Simulation summary

BaPbF6 (R-3), temperature: 300 by Boltzmann equation in the hybrid HSE06 => phonon ⟨Γ/ω⟩ at room temperature (HSE06, BTE) 10.26 %